Simulation summary

According to r2SCAN+rVV10, cubic Y2Pt2O7 (space group #227) has a density of 8.62 g/cm³, an energy above competing phases of -123 meV/atom and a cohesive energy of 6.01 eV/atom.

At the RPBE level, cubic CoSe2 (space group #205) shows a spin moment of Co of 0.92 μB.

At the r2SCAN level, Sn4SSe2Te (space group P4/mmm) shows a formation energy of -0.34 eV per atom.

At the r2SCAN level, orthorhombic La2ZnO4 (space group #62) shows a shear modulus of 39 GPa and a Young's modulus of 103 GPa.

At the r2SCAN+rVV10 level, monoclinic Rb2Y2USe6 (space group #12) shows an energy above hull of 5 meV/atom, a cohesive energy of 4.85 eV/atom, a density of 4.89 g/cm³ and a formation energy with spin-orbit coupling of -1.899 eV/atom.

At the HSE06 with spin–orbit coupling level, electron transport in orthorhombic LuBiO3 (space group #62) shows a Seebeck coefficient at 600 K (doping 1e+18 per cm³) of -725 μV/K, a Seebeck coefficient at 600 K (doping 1e+19 per cm³) of -527 μV/K, a Seebeck coefficient at 600 K (doping 1e+20 per cm³) of -331 μV/K and a Seebeck coefficient at 600 K (doping 1e+21 per cm³) of -147 μV/K.

At the HSE06+D3(BJ) level, rhombohedral SeS2 (space group #166) shows a calculated smallest direct gap of 1.494 eV.

At the r2SCAN with HSE06 band edges level, As on S's site in Ag3PS4 (space group Pmn21) (site 4b at 0.22 0.66 0.57) (remark: further charges may be stable) shows a zero phonon line (hole capture at charge -1) of 1.12 eV, a relaxation energy (hole capture at charge -1) of 0.25 eV, a mean phonon energy (hole capture at charge -1) of 32 meV, a classical barrier to nonradiative capture (hole capture at charge -1) of 0.77 eV, an emission peak if radiative (hole capture at charge -1) of 0.87 eV and an emission width at 300 K (hole capture at charge -1) of 0.28 eV.